tetragonal CuTlO (P4/nmm, #129) by r²SCAN+U -> density ρ 7.89 g/cm³, energy relative to the most stable decomposition products 26 meV atom⁻¹
hexagonal Sr3AsP2 (P-62m, #189) by r²SCAN+rVV10 -> density ρ 3.82 g/cm³, energy relative to the most stable decomposition products 10 meV atom⁻¹, E_coh 3.93 eV per atom
Cu2VS2 (C2/m) by r²SCAN+rVV10 -> density ρ 5.52 g/cm³, energy relative to the most stable decomposition products 84 meV atom⁻¹, E_coh 4.53 eV per atom, N(EF) 0.33 per eV per atom
NiAs-type TiS, ISPIN = 1 by DFT-r2SCAN -> density ρ 4.48 g/cm³, E_coh 5.40 eV per atom, N(EF) 0.706 per eV per atom; vs expt.: TiS (P63/mmc): density = 4.46 g/cm³
orthorhombic YSi2N3 (Pnna, #52) by DFT-r2SCAN -> density ρ 4.04 g/cm³, energy relative to the most stable decomposition products 77 meV atom⁻¹, E_coh 6.01 eV per atom
tetragonal Al2CuSe4 (I-4, #82) by r²SCAN+rVV10 -> density ρ 4.44 g/cm³, energy relative to the most stable decomposition products 55 meV atom⁻¹, E_coh 3.93 eV per atom, N(EF) 0.64 per eV per atom
hexagonal CoZr2PTe (P63/mmc, #194) by DFT-r2SCAN -> density ρ 7.10 g/cm³
monoclinic ZrRb2Te3 (P21/c, #14) by r²SCAN+rVV10 -> density ρ 4.70 g/cm³, energy relative to the most stable decomposition products -30 meV atom⁻¹, E_coh 3.75 eV per atom
melt-quenched amorphous Al0.76Hf0.13Zr0.11O0.86N0.51 by r²SCAN+rVV10 (remark: a learned potential made the glass) -> density ρ 4.480 g/cm³, Young's modulus (Y) 173.140 GPa, average cation coordination number 4.641, average bond length 1.931 Å, energy of formation ΔEf -2.562 eV per atom
tetragonal LiKTe (P4/nmm, #129) by DFT-r2SCAN -> density ρ 3.20 g/cm³, energy relative to the most stable decomposition products -57 meV atom⁻¹, E_coh 2.83 eV per atom
Rh11VO18 (P-3) by r²SCAN+U -> density ρ 7.72 g/cm³, energy relative to the most stable decomposition products 19 meV atom⁻¹
monoclinic SbB3O6 (C2, #5) by DFT-r2SCAN -> density ρ 3.778 g/cm³, mean distance to the closest neighbouring atom 1.432 Å, unit-cell parameter c 6.405 Å, conventional unit cell angle β 105.5 °, average distance from the Sb site to its 6 nearest neighbors 2.326 Å
rhombohedral Pd2Zr3N2 (R-3m, #166) by DFT-PBEsol -> density ρ 8.48 g/cm³, energy relative to the most stable decomposition products 241 meV atom⁻¹, N(EF) 0.84 per eV per atom
C15 Ir2Ca by DFT-r2SCAN -> density ρ 13.21 g/cm³, energy relative to the most stable decomposition products 21 meV atom⁻¹, E_coh 5.97 eV per atom, N(EF) 0.61 per eV per atom
CaMg2AsP (P3m1) by DFT-r2SCAN -> density ρ 2.89 g/cm³, energy relative to the most stable decomposition products 4 meV atom⁻¹, E_coh 3.49 eV per atom
SrPbHgO2Cl2 (Cm) by DFT-HSE06 -> density ρ 6.352 g/cm³, mean distance to the closest neighbouring atom 2.424 Å, lattice parameter along the a axis 11.94 Å, lattice parameter b 3.918 Å, unit-cell parameter c 7.858 Å, conventional unit cell angle β 121.7 °
a-Fe82P18 (at.%) by DFT-r2SCAN (remark: a learned potential made the glass) -> density ρ 7.166 g/cm³, average atomic coordination 12.29, average bond length 2.567 Å, energy of formation ΔEf -0.082 eV per atom
trigonal Cd4HgSe5 (P3m1, #156) by r²SCAN+rVV10 -> density ρ 6.08 g/cm³, energy relative to the most stable decomposition products 7 meV atom⁻¹, E_coh 2.58 eV per atom
a-Fe69Nb7Ge6B18 (at.%) by DFT-r2SCAN (remark: a learned potential made the glass) -> density ρ 7.53 g/cm³
hexagonal SnAl3In2Sr5 (P-6m2, #187) by DFT-r2SCAN -> density ρ 4.37 g/cm³, energy relative to the most stable decomposition products 17 meV atom⁻¹, E_coh 3.02 eV per atom, N(EF) 0.38 per eV per atom
Ca2AuC (Cmcm) by DFT-r2SCAN -> density ρ 5.693 g/cm³, mean distance to the closest neighbouring atom 2.643 Å, lattice parameter along the a axis 3.522 Å, lattice parameter b 19.05 Å, unit-cell parameter c 5.029 Å, average distance from the C site to its 6 nearest neighbors 2.562 Å
tetragonal TaTiSe (P4/nmm, #129) by DFT-r2SCAN -> density ρ 8.91 g/cm³, energy relative to the most stable decomposition products 5 meV atom⁻¹, E_coh 5.91 eV per atom, N(EF) 0.55 per eV per atom
orthorhombic ZrBaTe3 (Pnma, #62) by r²SCAN+rVV10 -> density ρ 5.89 g/cm³, energy relative to the most stable decomposition products 41 meV atom⁻¹, E_coh 4.58 eV per atom
monoclinic VTa2Se6 (C2/m, #12) by r²SCAN+rVV10 -> density ρ 7.14 g/cm³, energy relative to the most stable decomposition products -9 meV atom⁻¹, E_coh 5.14 eV per atom, N(EF) 0.21 per eV per atom
tetragonal Al3Ru4Ta (P4/mmm, #123) by DFT-r2SCAN -> density ρ 9.96 g/cm³, energy relative to the most stable decomposition products -6 meV atom⁻¹, E_coh 6.27 eV per atom, N(EF) 0.49 per eV per atom
monoclinic MnSnP2O8 (C2/m, #12) by r²SCAN+U -> density ρ 4.19 g/cm³, energy relative to the most stable decomposition products 3 meV atom⁻¹
Cs2KCoH6 (Fm-3m) by DFT-r2SCAN -> density ρ 3.79 g/cm³, E_coh 2.37 eV per atom
melt-quenched amorphous As23Te11Se66 (at.%) by r²SCAN+rVV10 (remark: a learned potential made the glass) -> density ρ 4.532 g/cm³, Young's modulus (Y) 14.738 GPa, average atomic coordination 2.270, average bond length 2.453 Å, energy of formation ΔEf 0.023 eV per atom
tetragonal GaIn3Se4S2 (I41/amd, #141) by r²SCAN+rVV10 -> density ρ 5.22 g/cm³, energy relative to the most stable decomposition products 40 meV atom⁻¹, E_coh 3.47 eV per atom
melt-quenched amorphous Ge26Sb17Se57 (at.%) by r²SCAN+rVV10 (remark: a learned potential made the glass) -> density ρ 4.813 g/cm³, Young's modulus (Y) 21.479 GPa, average atomic coordination 2.707, average bond length 2.507 Å, energy of formation ΔEf -0.164 eV per atom
tetragonal GaRhHf2 (P4/mmm, #123) by DFT-r2SCAN -> density ρ 12.44 g/cm³, mean distance to the closest neighbouring atom 2.837 Å, lattice parameter along the a axis 3.380 Å, unit-cell parameter c 6.192 Å, average distance from the Ga site to its 14 nearest neighbors 3.047 Å
amorphous Si91P9 oxide by r²SCAN+rVV10 (remark: a learned potential made the glass) -> density ρ 2.259 g/cm³, Young's modulus (Y) 66.162 GPa, average cation coordination number 4.005, average bond length 1.614 Å, energy of formation ΔEf -2.891 eV per atom